First-principles data

DFT-r2SCAN predicts that Y4Mg3Ir [#123] has an average net Bader charge per Y atom of 1.20 e, an average net Bader charge per Mg atom of -0.73 e and an average net Bader charge per Ir atom of -2.58 e. DFT-HSE06 predicts that the (001) facet of AgCd2InS4 [#121] (outermost layer half a plane of Cd, subsurface 2 S, from the bulk band edges) has a surface IP of 6.0 eV. DFT-HSE06 predicts that magnesium at the tantalum position (MgTa) in Ta2O5 glass (remark: this method failed its lab check; a learned potential made the glass) has a σ of ε(-1/-2) − E_VBM over sites of 0.28 eV, a σ of ε(-2/-3) − E_VBM over sites of 0.14 eV and a σ of ε(-1/-3) − E_VBM over sites of 0.20 eV. DFT-HSE06 gives the (100) facet of orthorhombic Sc2Mo3O12 (outermost layer O, subsurface O and MoO, from the bulk band edges) a surface electron affinity (EA) of 4.2 eV. DFT-r2SCAN predicts that AuCrSe4 [#10] has an rms displacement of Au along the a axis at 298 K of 0.114 Å, an rms displacement of Au along the b axis at 298 K of 0.079 Å, a root-mean-square displacement of gold along the c axis at 298 K of 0.085 Å, an rms displacement of Cr along the a axis at 298 K of 0.085 Å, an rms displacement of Cr along the b axis at 298 K of 0.079 Å and a root-mean-square displacement of chromium along the c axis at 298 K of 0.090 Å. DFT-r2SCAN predicts that Sc3TiSn2C2 [#156] has a ρλ product along the least favorable axis of 202 ×10⁻¹⁶ Ω m². r2SCAN+U predicts that CoMnCrO4 [#91] (temperature: 300 K) has a median mean free path of heat carriers of 98 nm, a median speed of heat-carrying phonons of 4.0 km s⁻¹ and a κ-weighted median phonon relaxation time of 22 ps. r2SCAN shifted to the HSE06 gap + SOC predicts that KNaPb2Cl6 [#146] has a zero-frequency electronic refractive index of 1.90, a high-frequency dielectric constant ε_∞ of 3.60, a refractive index at 589 nm of 1.98, a Δn (long-wavelength limit) of 0.017, a double refraction for 589 nm light of 0.019 and an Abbe number V_d of 14. DFT-HSE06 gives a pair made of scandium at the hafnium position and titanium at the hafnium position (ScHf–TiHf) in ferroelectric orthorhombic HfO2 (remark: some electrons of Sc_Hf–Ti_Hf(-6) may be the host's own; Sc_Hf–Ti_Hf(-6) may not be converged) a metastable trap level E_t − E_v (5−/6−) of 5.77 eV and a metastable trap depth E_c − E_t (5−/6−) of 0.32 eV. DFT-r2SCAN gives LaSi2 on top of Ge (001) an interfacial energy γ of 0.00144 J/m2. DFT-r2SCAN predicts that Ca2Zr3O8 [C2/m] has a specific heat at constant volume at 298 K of 0.526 kJ/(kg K). DFT-r2SCAN gives CuMgScSe3 [#11] a theoretical band gap of 0.7 eV.